Computed values

Within DFT-r2SCAN, the Sc-Ni-Pt compound Sc₆Ni₅Pt (Cmmm) (remark: metallic, and in good metals electrons carry most of the heat) is found to have a bulk modulus divided by modulus of rigidity of 2.49, a longitudinal acoustic velocity of 5.34 km/s, a shear wave velocity of 2.73 km/s, a Debye-averaged speed of sound of 3.06 km/s, a Θ_D of 361 K and a minimum lattice thermal conductivity of 0.95 W/m-K.

the lanthanum aluminum carbide La₆Al₂C (Fm3̄m) was studied in DFT-r2SCAN, where its bulk modulus divided by modulus of rigidity equals 1.43, its longitudinal acoustic velocity equals 3.70 km/s, its shear wave velocity equals 2.22 km/s, its Debye-averaged speed of sound equals 2.46 km/s, its Θ_D equals 237 K and its minimum lattice thermal conductivity equals 0.48 W/m-K.

Within DFT-r2SCAN, the Fe-Ga-Al compound Fe₂GaAl (P4/mmm) (remark: metallic, and in good metals electrons carry most of the heat) is found to have a bulk modulus divided by modulus of rigidity of 1.75, a longitudinal acoustic velocity of 6.07 km/s, a shear wave velocity of 3.45 km/s, a Debye-averaged speed of sound of 3.84 km/s, a Θ_D of 489 K and a minimum lattice thermal conductivity of 1.3 W/m-K.

Within DFT-r2SCAN, TaIrGe (F-43m) is found to have a bulk modulus divided by modulus of rigidity of 2.52, a longitudinal acoustic velocity of 4.89 km/s, a shear wave velocity of 2.49 km/s, a Debye-averaged speed of sound of 2.79 km/s, a Θ_D of 318 K and a minimum lattice thermal conductivity of 0.80 W/m-K.

Within DFT-r2SCAN, rhombohedral Al₄C₃ is found to have a bulk modulus divided by modulus of rigidity of 1.38, a longitudinal acoustic velocity of 10.6 km/s, a shear wave velocity of 6.45 km/s, a Debye-averaged speed of sound of 7.13 km/s, a Θ_D of 942 K and a minimum lattice thermal conductivity of 2.6 W/m-K.

BaGeF₆ (R3̄m) was studied in DFT-r2SCAN, where its bulk modulus divided by modulus of rigidity equals 3.05, its longitudinal acoustic velocity equals 3.87 km/s, its shear wave velocity equals 1.85 km/s, its Debye-averaged speed of sound equals 2.08 km/s, its Θ_D equals 256 K and its minimum lattice thermal conductivity equals 0.72 W/m-K.

ZnRuTeO₆ (P4₂nm) was studied in DFT-r2SCAN, where its bulk modulus divided by modulus of rigidity equals 2.10, its longitudinal acoustic velocity equals 7.15 km/s, its shear wave velocity equals 3.86 km/s, its Debye-averaged speed of sound equals 4.31 km/s, its Θ_D equals 578 K and its minimum lattice thermal conductivity equals 1.7 W/m-K.

the cobalt manganese oxide Co₃MnO₈ (P6₃mc) was studied in r2SCAN+U, where its bulk modulus divided by modulus of rigidity equals 1.78, its longitudinal acoustic velocity equals 7.33 km/s, its shear wave velocity equals 4.15 km/s, its Debye-averaged speed of sound equals 4.62 km/s, its Θ_D equals 648 K and its minimum lattice thermal conductivity equals 1.9 W/m-K.